r²SCAN predicts that tetragonal SnCd$_2$GeP$_4$ in #82 has a net moment of 0.00 μB/atom.
r²SCAN predicts that the (10-11) surface of Co2PtNi2 in R-3m (4.4 Å film) has a net moment of 1.23 μB/atom.
r2SCAN-L predicts that Ir2Co7Ni in P3m1 (at 20 GPa) has a net moment of 1.26 μB/atom.
r²SCAN gives monoclinic Ga$_3$Mn$_6$C$_2$N in #12 a net moment of 0.00 μB/atom.
r²SCAN predicts that Cr3Pt5 in Cmmm has a net moment of 0.40 μB/atom.
PBEsol+U gives tetragonal PdErAsP in #129 (remark: doubtful: the run may have ended in a false, metastable or unconverged electronic or spin state) a net moment of 0.56 μB/atom.
r²SCAN gives FeB4 in Pnnm a net moment of 0.04 μB/atom.
r2SCAN+U predicts that orthorhombic MoCrO$_4$ in #65 has a net moment of 0.67 μB/atom.
r2SCAN+rVV10 predicts that tetragonal Sc$_2$Mg$_2$Te$_5$ in #123 has a net moment of 0.00 μB/atom.
GGA-PBEsol predicts that monoclinic NiCoFe$_5$ in #8 (under biaxial strain of -1.5% in the (100) plane) has a net moment of 2.15 μB/atom.
r²SCAN predicts that orthorhombic Pd$_8$Sc$_2$Si$_3$As$_2$ in #64 has a net moment of 0.00 μB/atom.
rev-vdW-DF2 predicts that tetragonal La$_2$O in #123 has a net moment of 0.00 μB/atom.